{"compound": "As6Ba2O11", "space_group": "P1", "method": "DFT (r2SCAN)", "electron density-of-states effective mass [m_0]": 6.8, "effective density of states at the conduction band edge at room temperature [per cm³]": 4.4e+20, "energy separation between the two lowest conduction bands [eV]": 0.22, "hole effective mass m_h* [m_0]": 5.3, "hole density-of-states effective mass [m_0]": 4.9, "effective valence band density of states (300 K) [per cm³]": 2.7e+20}
{"compound": "As2CoHf3Ti3", "space_group": "P-62m", "method": "DFT (r2SCAN)", "intensity reflection coefficient at 450 nm [%]": 43, "intensity reflection coefficient at 550 nm [%]": 46, "intensity reflection coefficient at 633 nm [%]": 54, "intensity reflection coefficient at 650 nm [%]": 54}
{"compound": "rhombohedral B4C", "space_group": "R-3m", "expt.": "bulk modulus = 240 GPa (ceramic, 298 K, sample density 2514 kg/m3, ultrasonic)", "method": "BEEF-vdW", "bulk modulus B_0 [GPa]": 225}
{"compound": "CuMg8Pd2", "space_group": "C2/m", "method": "DFT (r2SCAN)", "density of states at the Fermi level [per eV per atom]": 0.34}
{"compound": "F10SrTe2", "space_group": "C2/c", "method": "r2SCAN+rVV10", "stiffness matrix element C44 [GPa]": 19.6, "stiffness matrix element C55 [GPa]": 21.4, "stiffness matrix element C66 [GPa]": 12.1, "stiffness matrix element C15 [GPa]": -2.2, "stiffness matrix element C25 [GPa]": -1.5, "stiffness matrix element C35 [GPa]": 8.4}
{"compound": "InPd7Sb2", "space_group": "I4/mmm", "method": "DFT (r2SCAN)", "rigidity modulus [GPa]": 42.3, "modulus of elasticity in tension [GPa]": 115, "Poisson ratio": 0.36, "theoretical density [g/cm³]": 10.2, "bulk modulus under hydrostatic loading [GPa]": 141, "A^U": 1.3}
{"compound": "AsBi2Mg4O12P", "space_group": "Amm2", "method": "DFT-PBEsol", "wavenumber of the lowest-lying optical phonon at the Brillouin zone centre (negative if imaginary) [cm-1]": -39.93, "relative permittivity ε_r (electronic contribution, averaged over directions)": 3.643, "isotropically averaged refractive index n(λ → ∞)": 1.909}
{"compound": "CuMgPdY", "space_group": "F-43m", "method": "DFT (LDA)", "formation energy from the elements [eV/atom]": -0.49}
{"compound": "cubic CdCl3Cs", "method": "DFT (r2SCAN)", "remark": "without LO-TO splitting", "highest Γ-point phonon frequency [cm-1]": 235}
{"compound": "ICl", "space_group": "P21/c", "method": "B3LYP", "remark": "it relaxed far from the starting structure", "calculated lowest direct bandgap [eV]": 3.49}
{"compound": "Ag5Br2F5", "space_group": "P-1", "method": "DFT (r2SCAN)", "formation energy from the elements [eV/atom]": -0.99}
{"compound": "Al6GaZn8", "space_group": "P-3", "method": "DFT (r2SCAN)", "(ρλ)_max (worst transport axis) [×10⁻¹⁶ Ω m²]": 10.5}
{"compound": "In2NP", "space_group": "P3m1", "system": "neutral nitrogen vacancy (V_{N}) (site 3 of 3), 36-atom cell, chemical potentials of the pure elements", "method": "WC", "remark": "doubtful: it includes the strain energy of another functional's geometry", "ΔE_f [eV]": 0.88}
{"compound": "NaNb2CS2", "space_group": "P63/mmc", "system": "spin-orbit: if heavy", "method": "anisotropic Eliashberg theory in r2SCAN", "anisotropic Eliashberg T_c (r2SCAN, with any spin-orbit correction) [K]": 2.9}
{"compound": "Ge2IrNi3", "space_group": "Pmc21", "method": "DFT (r2SCAN)", "optical dielectric constant (real part, 633 nm)": 0.80, "imaginary dielectric function ε_2(633 nm)": 20}
{"compound": "BiCsMgTe3", "space_group": "P21/m", "method": "r2SCAN+rVV10 shifted to the HSE06 gap", "calculated absorption edge offset above E_g [eV]": 0.27, "threshold energy for direct absorption of 10 per micrometer [eV]": 2.45, "direct optical absorption coefficient α at λ = 589 nm [per μm]": 0.00, "ideal solar cell efficiency for a 0.5 μm thick absorber with direct absorption only [%]": 15.0}